r2SCAN+rVV10 gives LaAg3(CN)6·3H2O (space group P63/mcm, No. 193) a S_vib at 50 K of 82 J/(mol K), a S_vib at 100 K of 202 J/(mol K), a S_vib at 200 K of 410 J/(mol K), a S_vib at 298 K of 570 J/(mol K), a S_vib at 600 K of 895 J/(mol K) and a S_vib at 1000 K of 1158 J/(mol K).
PBEsol+DMFT gives Sc2CrNi9 (space group P4/mmm, No. 123) (uniaxial strain ε = +1.5% along [001]) an electronic specific heat coefficient Cel/T of 49.44 mJ/(mol K²).
r2SCAN+U predicts that KTl2UI6 (space group R3, No. 146) has a constant-volume heat capacity (Cv, 50 K) of 191 J/(mol K), a constant-volume heat capacity (Cv, 100 K) of 231 J/(mol K), a constant-volume heat capacity (Cv, 200 K) of 244 J/(mol K), a constant-volume heat capacity (Cv, 298 K) of 247 J/(mol K), a constant-volume heat capacity (Cv, 600 K) of 249 J/(mol K) and a constant-volume heat capacity (Cv, 1000 K) of 249 J/(mol K).
r²SCAN predicts that La2AgZn3Ge4 (space group P-4m2, No. 115) has a hull distance of 13 meV per atom, a cohesive energy of 3.58 eV atom⁻¹, a DOS at the Fermi level of 0.16 per eV per atom, an unrenormalised electronic heat capacity coefficient of 3.7 mJ/(mol K²) and a mass per unit volume of 7.20 g/cm³.
a learned potential, quasi-harmonic to first order, at constant pressure, on a structure that the potential relaxed and DFT didn't gives PmPd5P (space group P4/mmm) a Cp at 300 K (MLIP) of 169.4 J/(mol K).
PBEsol+DMFT gives ZrMoC2 (space group P63/mmc, No. 194) an electronic specific heat coefficient Cel/T of 0.340 mJ/(mol K²).
r²SCAN gives BaPd4As6 (space group C2/c, No. 15) a hull distance of 0.0 meV per atom, a cohesive energy of 3.85 eV atom⁻¹, a DOS at the Fermi level of 0.013 per eV per atom, an unrenormalised electronic heat capacity coefficient of 0.3 mJ/(mol K²) and a mass per unit volume of 7.59 g/cm³.
PBEsol+DMFT predicts that Pt8NiAu (space group P4/m, No. 83) has an electronic specific heat coefficient Cel/T of 46.87 mJ/(mol K²).
r²SCAN gives Ca8PdAg2 (space group C2/m) a hull distance of 62 meV per atom, a cohesive energy of 2.63 eV atom⁻¹, a DOS at the Fermi level of 0.85 per eV per atom, an unrenormalised electronic heat capacity coefficient of 22.1 mJ/(mol K²) and a mass per unit volume of 3.10 g/cm³.
r²SCAN predicts that Y2S2Se (space group Immm, No. 71) has a lowest zone-center optical phonon frequency (negative if imaginary) of 65.33 cm-1, an αV/3 (300 K) of 7.217 ppm/°C, a thermodynamic Grüneisen parameter γth at 300 K of 0.818, a Cp (300 K) of 116.85 J/(mol K) and a S at 298.15 K of 165.50 J/(mol K).
r²SCAN predicts that V2Ni9Sb (space group P4/mmm) has a hull distance of 49 meV per atom, a cohesive energy of 4.62 eV atom⁻¹, a DOS at the Fermi level of 0.82 per eV per atom, an unrenormalised electronic heat capacity coefficient of 23.2 mJ/(mol K²), a mass per unit volume of 9.05 g/cm³ and a heat of formation with spin-orbit effects included of -0.142 eV atom⁻¹.
r²SCAN gives Y2CuZn3 (space group Pmm2, No. 25) a hull distance of 19 meV per atom, a cohesive energy of 3.14 eV atom⁻¹, a DOS at the Fermi level of 0.72 per eV per atom, an unrenormalised electronic heat capacity coefficient of 10.14 mJ/(mol K²) and a mass per unit volume of 6.20 g/cm³.
r²SCAN predicts that tetragonal SrNbO3 has a hull distance of 1 meV per atom, a cohesive energy of 6.44 eV atom⁻¹, a DOS at the Fermi level of 0.25 per eV per atom, an unrenormalised electronic heat capacity coefficient of 2.90 mJ/(mol K²) and a mass per unit volume of 5.79 g/cm³.
r²SCAN gives Li4Sm3Ge4 (space group Immm, No. 71) a constant-volume heat capacity (Cv, 50 K) of 77 J/(mol K), a constant-volume heat capacity (Cv, 100 K) of 150 J/(mol K), a constant-volume heat capacity (Cv, 200 K) of 219 J/(mol K), a constant-volume heat capacity (Cv, 298 K) of 245 J/(mol K), a constant-volume heat capacity (Cv, 600 K) of 266 J/(mol K) and a constant-volume heat capacity (Cv, 1000 K) of 272 J/(mol K).
r²SCAN predicts that YAsS (space group Pnma, No. 62) has a S_vib at 50 K of 6.6 J/(mol K), a S_vib at 100 K of 27.6 J/(mol K), a S_vib at 200 K of 66.0 J/(mol K), a S_vib at 298 K of 93.0 J/(mol K), a S_vib at 600 K of 143.4 J/(mol K) and a S_vib at 1000 K of 181.2 J/(mol K).
PBEsol+DMFT gives NbIn3 (space group Fmmm) an electronic specific heat coefficient Cel/T of 2.676 mJ/(mol K²).
r2SCAN+rVV10 predicts that Sb3Te2S2 (space group C2/m, No. 12) has a hull distance of 119 meV per atom, a cohesive energy of 2.89 eV atom⁻¹, a DOS at the Fermi level of 0.24 per eV per atom, an unrenormalised electronic heat capacity coefficient of 3.99 mJ/(mol K²), a mass per unit volume of 5.52 g/cm³ and a heat of formation with spin-orbit effects included of -0.087 eV atom⁻¹.
r²SCAN predicts that Sc6MnNi5 (space group Pmma, No. 51) has a hull distance of 40 meV per atom, a cohesive energy of 4.59 eV atom⁻¹, a DOS at the Fermi level of 0.64 per eV per atom, an unrenormalised electronic heat capacity coefficient of 18.0 mJ/(mol K²) and a mass per unit volume of 5.27 g/cm³.
r²SCAN predicts that Sc8OS3 (space group R-3m, No. 166) has a hull distance of 95 meV per atom, a cohesive energy of 5.16 eV atom⁻¹, a DOS at the Fermi level of 0.65 per eV per atom, an unrenormalised electronic heat capacity coefficient of 18.4 mJ/(mol K²) and a mass per unit volume of 3.36 g/cm³.
PBEsol+DMFT predicts that Pd3Cd (space group P63/mmc, No. 194) has an electronic specific heat coefficient Cel/T of 2.420 mJ/(mol K²).
r2SCAN, quasi-harmonic to first order, at constant pressure, with the electrons' part, if any predicts that Li4IrGa2 (space group R-3m, No. 166) has a CP (r²SCAN, T = 300 K) of 158.2 J/(mol K).
r2SCAN+U gives Sr6FeTi3O14 (space group P4mm, No. 99) a hull distance of 3 meV per atom, a DOS at the Fermi level of 0.03 per eV per atom, an unrenormalised electronic heat capacity coefficient of 1.7 mJ/(mol K²) and a mass per unit volume of 5.12 g/cm³.
r²SCAN predicts that Zr4Mo3 (space group P6/mmm, No. 191) has a hull distance of 43 meV per atom, a cohesive energy of 5.71 eV atom⁻¹, a DOS at the Fermi level of 0.98 per eV per atom, an unrenormalised electronic heat capacity coefficient of 16.17 mJ/(mol K²) and a mass per unit volume of 7.90 g/cm³.
r²SCAN gives AgPd2O4 (space group Fd-3m) a hull distance of 77 meV per atom, a cohesive energy of 3.60 eV atom⁻¹, a DOS at the Fermi level of 0.27 per eV per atom, an unrenormalised electronic heat capacity coefficient of 4.55 mJ/(mol K²) and a mass per unit volume of 7.20 g/cm³.